Simulation summary

## amorphous Zn0.9Si0.1O1.1 on 4H-SiC
dielectric-dependent PBE0 results
remark: a learned potential made the glass
theoretical dielectric film band gap (Eg): 3.747 eV

## a-Si0.8B0.2O1.9/GaN
dielectric-dependent PBE0 results
remark: a learned potential made the glass
theoretical dielectric film band gap (Eg): 10.119 eV

## amorphous Zn0.9Sc0.1O1.05 on 4H-SiC
dielectric-dependent PBE0 results
remark: a learned potential made the glass
theoretical dielectric film band gap (Eg): 3.153 eV

## a-AlN/Si
dielectric-dependent PBE0 results
remark: a learned potential made the glass; this method failed its lab check
theoretical dielectric film band gap (Eg): 3.638 eV

## a-Hf0.8Mg0.2O1.1N0.47/Si
dielectric-dependent PBE0 results
remark: a learned potential made the glass; this method failed its lab check
theoretical dielectric film band gap (Eg): 4.487 eV

## amorphous Sr0.7Zr0.3O1.3 on GaN
dielectric-dependent PBE0 results
remark: a learned potential made the glass
theoretical dielectric film band gap (Eg): 5.08 eV

## a-Hf0.7Al0.3O1.13N0.48/MoTe2 monolayer
dielectric-dependent PBE0 results
remark: a learned potential made the glass; this method failed its lab check
theoretical dielectric film band gap (Eg): 4.575 eV

## a-Ga2Hf2O7/InGaAs2
dielectric-dependent PBE0 results
remark: a learned potential made the glass; this method failed its lab check
theoretical dielectric film band gap (Eg): 5.597 eV